With r²SCAN, we obtain for Y4Ni3Al16 (P4/mmm) a plasma frequency of 3.14 eV, a rms Fermi velocity of 5.24 ×10⁵ m/s, a resistivity times mean free path of 28.5 ×10⁻¹⁶ Ω m², a lowest plasma frequency of 2.03 eV, a highest plasma frequency of 3.56 eV and a resistivity times mean free path along best axis of 22.7 ×10⁻¹⁶ Ω m².
Calculations on CeRhC2 (P4_3) with r²SCAN yield a plasma frequency of 0.47 eV, a rms Fermi velocity of 0.84 ×10⁵ m/s, a resistivity times mean free path of 247 ×10⁻¹⁶ Ω m², a lowest plasma frequency of 0.45 eV, a highest plasma frequency of 0.50 eV and a resistivity times mean free path along best axis of 218 ×10⁻¹⁶ Ω m².
With r²SCAN, we obtain for Ti3Nb2Si4 (P2_1/c) a plasma frequency of 1.87 eV, a rms Fermi velocity of 3.14 ×10⁵ m/s, a resistivity times mean free path of 47.1 ×10⁻¹⁶ Ω m², a lowest plasma frequency of 1.77 eV, a highest plasma frequency of 1.98 eV and a resistivity times mean free path along best axis of 42.2 ×10⁻¹⁶ Ω m².
Calculations on MnNi4Al (C2/m) with r²SCAN yield a plasma frequency of 3.60 eV, a rms Fermi velocity of 3.19 ×10⁵ m/s, a resistivity times mean free path of 12.9 ×10⁻¹⁶ Ω m², a lowest plasma frequency of 2.49 eV, a highest plasma frequency of 4.24 eV and a resistivity times mean free path along best axis of 9.56 ×10⁻¹⁶ Ω m².